Calculated properties

| Compound | Space group | Method | Remark | Net magnetic moment [μB per formula unit] |
|---|---|---|---|---|
| tetragonal Au3 Ca1 Ti2 | P4/mmm | MS1 | another spin order may be lower | 1.95 |
| FeAlIrO6 | P-31c | r2SCAN+U | - | 2.01 |
| monoclinic terbium orthotantalate (TbTaO4) | C2/c | r²SCAN | 4f moments left out | 0.00 |
| monoclinic Ag1 B2 Fe2 Ni3 O10 | P21/c | r2SCAN+U | - | 7.00 |